DFT results

formula & space group & functional & result \\
\hline
In$_{3}$Ga$_{3}$N$_{4}$As$_{2}$ & Cm & PET-OMat-S (machine-learned potential) & unit cell volume 420.2 Å³; number of formula units Z 2 \\
Sr$_{16}$Ti$_{8}$O$_{31}$ & P$\bar{1}$ & r2SCAN+U & volume of the unit cell (Z = 1) 764.0 Å³ \\
Cs$_{2}$InBr$_{5}$ & P4/mmm & DFT (LDA) & unit cell volume (8 atoms) 297.8 Å³ \\
Mg$_{2}$Zn & I4/mmm & DFT-r2SCAN & volume of the conventional unit cell 114.9 Å³; number of atoms in the cell 6 \\